* alpha-cristobalite GeO2 in P41212, holes: HSE06 with spin–orbit coupling Seebeck coefficient at 300 K (doping 1e+18 per cm³) 635 μV/K, Seebeck coefficient at 300 K (doping 1e+19 per cm³) 438 μV/K, Seebeck coefficient at 300 K (doping 1e+20 per cm³) 248 μV/K, Seebeck coefficient at 300 K (doping 1e+21 per cm³) 117 μV/K
* monoclinic NaH2AsO4·H2O in P2_1/m, No. 11, holes in the valence band: r2SCAN with spin–orbit coupling (remark: The holes are so heavy that they may hop rather than move in bands, which the calculation assumes) Seebeck coefficient at 300 K (doping 1e+18 per cm³) 779 μV/K, Seebeck coefficient at 300 K (doping 1e+19 per cm³) 580 μV/K, Seebeck coefficient at 300 K (doping 1e+20 per cm³) 382 μV/K, Seebeck coefficient at 300 K (doping 1e+21 per cm³) 187 μV/K
* monoclinic ScTaS4 (scandium tantalum sulfide) in P2/m, No. 10, electrons in the conduction band: r2SCAN with spin–orbit coupling (remark: The undoped crystal's own electrons and holes change the coefficient by 10 μV/K or more up to 10¹⁹ per cm³ at 600 K and up to 10²⁰ at 900 K, and the second set's often at heavier doping and lower temperature too. Those values hang on the gap, and on giving electrons and holes the same relaxation time. r2SCAN usually makes a gap too narrow. HSE06 gives these bands a gap of 0.70 eV) Seebeck coefficient at 300 K (doping 1e+18 per cm³) -497 μV/K, Seebeck coefficient at 300 K (doping 1e+19 per cm³) -314 μV/K, Seebeck coefficient at 300 K (doping 1e+20 per cm³) -160 μV/K, Seebeck coefficient at 300 K (doping 1e+21 per cm³) -44 μV/K
* tetragonal CdZnGe2P4 in I-4, No. 82, holes in the valence band: r2SCAN with spin–orbit coupling Seebeck coefficient at 300 K (doping 1e+18 per cm³) 504 μV/K, Seebeck coefficient at 300 K (doping 1e+19 per cm³) 315 μV/K, Seebeck coefficient at 300 K (doping 1e+20 per cm³) 156 μV/K, Seebeck coefficient at 300 K (doping 1e+21 per cm³) 49 μV/K
* orthorhombic BiCuSCl2 in Cmcm, No. 63, electrons in the conduction band: HSE06 with spin–orbit coupling Seebeck coefficient at 300 K (doping 1e+18 per cm³) -522 μV/K, Seebeck coefficient at 300 K (doping 1e+19 per cm³) -326 μV/K, Seebeck coefficient at 300 K (doping 1e+20 per cm³) -144 μV/K, Seebeck coefficient at 300 K (doping 1e+21 per cm³) -32 μV/K
* monoclinic CuCdAlTe3 (copper cadmium aluminum telluride) in Cm, No. 8, holes in the valence band: HSE06 with spin–orbit coupling Seebeck coefficient at 300 K (doping 1e+18 per cm³) 397 μV/K, Seebeck coefficient at 300 K (doping 1e+19 per cm³) 214 μV/K, Seebeck coefficient at 300 K (doping 1e+20 per cm³) 91 μV/K, Seebeck coefficient at 300 K (doping 1e+21 per cm³) 29 μV/K
* tetragonal AlAsO4 in I-4, No. 82, holes in the valence band: HSE06 with spin–orbit coupling (remark: The holes are so heavy that they may hop rather than move in bands, which the calculation assumes) Seebeck coefficient at 300 K (doping 1e+18 per cm³) 892 μV/K, Seebeck coefficient at 300 K (doping 1e+19 per cm³) 693 μV/K, Seebeck coefficient at 300 K (doping 1e+20 per cm³) 495 μV/K, Seebeck coefficient at 300 K (doping 1e+21 per cm³) 297 μV/K
* cubic Zn8TeSe7 in F-43m, No. 216, holes in the valence band: HSE06 with spin–orbit coupling Seebeck coefficient at 300 K (doping 1e+18 per cm³) 485 μV/K, Seebeck coefficient at 300 K (doping 1e+19 per cm³) 290 μV/K, Seebeck coefficient at 300 K (doping 1e+20 per cm³) 120 μV/K, Seebeck coefficient at 300 K (doping 1e+21 per cm³) 38 μV/K
* TlSe-type TlInSe2, holes in the valence band: r2SCAN with spin–orbit coupling (remark: The undoped crystal's own electrons and holes change the coefficient by 10 μV/K or more up to 10¹⁸ per cm³ at 900 K, and the second set's often at heavier doping and lower temperature too. Those values hang on the gap, and on giving electrons and holes the same relaxation time. r2SCAN usually makes a gap too narrow. HSE06 gives these bands a gap of 0.89 eV) Seebeck coefficient at 300 K (doping 1e+18 per cm³) 422 μV/K, Seebeck coefficient at 300 K (doping 1e+19 per cm³) 230 μV/K, Seebeck coefficient at 300 K (doping 1e+20 per cm³) 76 μV/K
* tetragonal HoBi2O4Cl in P4/mmm, No. 123, holes in the valence band: r2SCAN with spin–orbit coupling Seebeck coefficient at 300 K (doping 1e+18 per cm³) 580 μV/K, Seebeck coefficient at 300 K (doping 1e+19 per cm³) 382 μV/K, Seebeck coefficient at 300 K (doping 1e+20 per cm³) 195 μV/K, Seebeck coefficient at 300 K (doping 1e+21 per cm³) 80 μV/K
* rhombohedral BaZn(SeO4)2 in R-3, No. 148, electrons in the conduction band: HSE06 with spin–orbit coupling Seebeck coefficient at 300 K (doping 1e+18 per cm³) -398 μV/K, Seebeck coefficient at 300 K (doping 1e+19 per cm³) -208 μV/K, Seebeck coefficient at 300 K (doping 1e+20 per cm³) -67 μV/K
* RbInTe2 in I4/mcm, electrons: r2SCAN with spin–orbit coupling Seebeck coefficient at 300 K (doping 1e+18 per cm³) -349 μV/K, Seebeck coefficient at 300 K (doping 1e+19 per cm³) -167 μV/K, Seebeck coefficient at 300 K (doping 1e+20 per cm³) -78 μV/K, Seebeck coefficient at 300 K (doping 1e+21 per cm³) -43 μV/K
* orthorhombic Tb3WB7 (terbium tungsten boride) in Cmcm, No. 63, electrons in the conduction band: HSE06 Seebeck coefficient at 300 K (doping 1e+18 per cm³) -18 μV/K, Seebeck coefficient at 300 K (doping 1e+19 per cm³) -19 μV/K, Seebeck coefficient at 300 K (doping 1e+20 per cm³) -27 μV/K, Seebeck coefficient at 300 K (doping 1e+21 per cm³) -29 μV/K
* tetragonal CdBeS2 (cadmium beryllium sulfide) in I-42d, No. 122, holes in the valence band: HSE06 with spin–orbit coupling Seebeck coefficient at 300 K (doping 1e+18 per cm³) 525 μV/K, Seebeck coefficient at 300 K (doping 1e+19 per cm³) 335 μV/K, Seebeck coefficient at 300 K (doping 1e+20 per cm³) 181 μV/K, Seebeck coefficient at 300 K (doping 1e+21 per cm³) 77 μV/K
* alpha-SrSi2, electrons in the conduction band: r2SCAN with spin–orbit coupling (remark: The undoped crystal's own electrons and holes change the coefficient by 10 μV/K or more up to 10²⁰ per cm³ at 300 K, up to 10²¹ at 600 K and up to 10²¹ at 900 K, and the second set's often at heavier doping and lower temperature too. Those values, of which some even have their sign reversed, hang on the overlap, and on giving electrons and holes the same relaxation time. r2SCAN can close a real gap. HSE06 gives these bands a gap of 0.05 eV) Seebeck coefficient at 300 K (doping 1e+18 per cm³) 44 μV/K, Seebeck coefficient at 300 K (doping 1e+19 per cm³) 39 μV/K, Seebeck coefficient at 300 K (doping 1e+20 per cm³) -10 μV/K, Seebeck coefficient at 300 K (doping 1e+21 per cm³) -53 μV/K
* tetragonal Ag2ZnSiTe4 in I-4, No. 82, holes in the valence band: HSE06 with spin–orbit coupling Seebeck coefficient at 300 K (doping 1e+18 per cm³) 389 μV/K, Seebeck coefficient at 300 K (doping 1e+19 per cm³) 212 μV/K, Seebeck coefficient at 300 K (doping 1e+20 per cm³) 100 μV/K, Seebeck coefficient at 300 K (doping 1e+21 per cm³) 34 μV/K
* monoclinic Ca3SiN3F in C2/c, No. 15, electrons in the conduction band: HSE06 with spin–orbit coupling Seebeck coefficient at 300 K (doping 1e+18 per cm³) -399 μV/K, Seebeck coefficient at 300 K (doping 1e+19 per cm³) -209 μV/K, Seebeck coefficient at 300 K (doping 1e+20 per cm³) -64 μV/K
* orthorhombic K2SiP2 in Ibam, No. 72, electrons in the conduction band: HSE06 with spin–orbit coupling Seebeck coefficient at 300 K (doping 1e+18 per cm³) -521 μV/K, Seebeck coefficient at 300 K (doping 1e+19 per cm³) -324 μV/K, Seebeck coefficient at 300 K (doping 1e+20 per cm³) -145 μV/K, Seebeck coefficient at 300 K (doping 1e+21 per cm³) -44 μV/K
* rhombohedral HgSbAs in R3m, No. 160, electrons in the conduction band: r2SCAN with spin–orbit coupling (remark: The undoped crystal's own electrons and holes change the coefficient by 10 μV/K or more up to 10²¹ per cm³ at 300 K, up to 10²¹ at 600 K and up to 10²¹ at 900 K, and the second set's often at heavier doping and lower temperature too. Those values hang on the overlap, and on giving electrons and holes the same relaxation time. r2SCAN can close a real gap. HSE06 gives these bands no gap) Seebeck coefficient at 300 K (doping 1e+18 per cm³) -19 μV/K, Seebeck coefficient at 300 K (doping 1e+19 per cm³) -19 μV/K, Seebeck coefficient at 300 K (doping 1e+20 per cm³) -20 μV/K, Seebeck coefficient at 300 K (doping 1e+21 per cm³) -22 μV/K
* monoclinic Sr2GeF8 in C2/m, No. 12, electrons in the conduction band: HSE06 with spin–orbit coupling Seebeck coefficient at 300 K (doping 1e+18 per cm³) -439 μV/K, Seebeck coefficient at 300 K (doping 1e+19 per cm³) -246 μV/K, Seebeck coefficient at 300 K (doping 1e+20 per cm³) -87 μV/K, Seebeck coefficient at 300 K (doping 1e+21 per cm³) -21 μV/K
* MgHg2Te3 in Cc, electrons: HSE06 with spin–orbit coupling Seebeck coefficient at 300 K (doping 1e+18 per cm³) -176 μV/K, Seebeck coefficient at 300 K (doping 1e+19 per cm³) -56 μV/K
* hexagonal K2ReH9 (potassium rhenium hydride) in P-62m, No. 189, holes in the valence band: r2SCAN with spin–orbit coupling (remark: The holes are so heavy that they may hop rather than move in bands, which the calculation assumes) Seebeck coefficient at 300 K (doping 1e+18 per cm³) 721 μV/K, Seebeck coefficient at 300 K (doping 1e+19 per cm³) 522 μV/K, Seebeck coefficient at 300 K (doping 1e+20 per cm³) 324 μV/K, Seebeck coefficient at 300 K (doping 1e+21 per cm³) 126 μV/K
* tetragonal intermetallic Zr2Ni2InBi in I-42d, No. 122, electrons in the conduction band: r2SCAN with spin–orbit coupling (remark: The undoped crystal's own electrons and holes change the coefficient by 10 μV/K or more up to 10¹⁹ per cm³ at 600 K and up to 10²⁰ at 900 K, and the second set's often at heavier doping and lower temperature too. Those values hang on the gap, and on giving electrons and holes the same relaxation time. HSE06 gives these bands a gap of 0.50 eV) Seebeck coefficient at 300 K (doping 1e+18 per cm³) -577 μV/K, Seebeck coefficient at 300 K (doping 1e+19 per cm³) -379 μV/K, Seebeck coefficient at 300 K (doping 1e+20 per cm³) -188 μV/K, Seebeck coefficient at 300 K (doping 1e+21 per cm³) -46 μV/K
* tetragonal ZnIn2SnSb4 (zinc indium tin antimonide) in I-42m, No. 121, holes in the valence band: r2SCAN with spin–orbit coupling (remark: The undoped crystal's own electrons and holes change the coefficient by 10 μV/K or more up to 10¹⁹ per cm³ at 300 K, up to 10¹⁹ at 600 K and up to 10²⁰ at 900 K, and the second set's often at heavier doping and lower temperature too. Those values, of which some even have their sign reversed, hang on the gap, and on giving electrons and holes the same relaxation time. r2SCAN usually makes a gap too narrow. HSE06 gives these bands a gap of 0.22 eV) Seebeck coefficient at 300 K (doping 1e+18 per cm³) 30 μV/K, Seebeck coefficient at 300 K (doping 1e+19 per cm³) 184 μV/K, Seebeck coefficient at 300 K (doping 1e+20 per cm³) 69 μV/K